Simulation summary

C6H3F5O3Se (P-1) by r2SCAN+rVV10 => volume of the unit cell 394.6 Å³, number of atoms in the cell 36